Calculated properties

- tetragonal WV₂CN₂ in I4/mmm: PET-OMat-S (machine-learned potential) volume of the conventional unit cell (Z = 2) 113.6 Å³, volume per atom 9.470 Å³